{"compound": "AgAl₉NbW", "space_group": "No. 42", "method": "PBEsol", "lowest optical phonon at the zone centre (negative if imaginary) [cm⁻¹]": -51.94}
{"compound": "Li₃Se₂Te₂V", "space_group": "No. 35", "method": "MACE-MPA-0 (machine-learned potential)", "lowest optical phonon at the zone centre (negative if imaginary) [cm⁻¹]": 43.60}
{"compound": "GeSeSnTe", "space_group": "No. 11", "system": "+1% uniaxial strain along [010]", "method": "rVV10", "lowest optical phonon at the zone centre (negative if imaginary) [cm⁻¹]": 22.93}
{"compound": "Cl₂INa", "space_group": "No. 166", "method": "r2SCAN", "lowest optical phonon at the zone centre (negative if imaginary) [cm⁻¹]": -58.64}
{"compound": "Cs2LiMnH6", "space_group": "P-3m1", "method": "PBEsol", "lowest optical phonon at the zone centre (negative if imaginary) [cm⁻¹]": 46.36}
{"compound": "Cl₂HTl", "space_group": "No. 11", "method": "vdW-DF-cx", "remark": "doubtful: it relaxed to a cell whose proportions differ from the given one's by over 8%", "lowest optical phonon at the zone centre (negative if imaginary) [cm⁻¹]": 18.56}
{"compound": "Ge₃N₈SiSn₂", "space_group": "No. 160", "method": "PET-OMat-S (machine-learned potential)", "lowest optical phonon at the zone centre (negative if imaginary) [cm⁻¹]": 114.7, "mean lattice thermal conductivity at 300 K [W/(m K)]": 11.18, "lattice thermal conductivity across the c axis at 300 K [W/(m K)]": 10.98, "lattice thermal conductivity along the c axis at 300 K [W/(m K)]": 11.56, "mean lattice thermal conductivity at 300 K with a single isotope of each element [W/(m K)]": 11.59}
{"compound": "Al₂C₂Hf₃V", "space_group": "No. 156", "method": "HSE06", "lowest optical phonon at the zone centre (negative if imaginary) [cm⁻¹]": 61.57}